Within r2SCAN+rVV10, Ba2NdN2 (R-3m, #166) (remark: 4f moments left out) is found to have an areal magnetization of an isolated monolayer of 0 μB per nm².